## orthorhombic YSc2Cu4Si4 (Immm)
DFT-r2SCAN results
calculated band gap: 0.00 eV

## orthorhombic ScNiSn (Pnma)
DFT-r2SCAN results
ρ: 6.84 g cm⁻³
energy above the lowest-energy combination of other phases: -2 meV atom⁻¹
cohesive energy per atom: 4.63 eV/atom
DOS at the Fermi level: 0.45 per eV per atom

## rhombohedral Y2Co2O7 (R-3)
DFT-HSE06 results
calculated band gap: 1.97 eV

## La3BiO4Cl4 (Amm2)
r2SCAN shifted to the HSE06 gap results
RI at 589 nm (along a): 2.12
n_b(589 nm): 2.12
n_c(589 nm): 2.06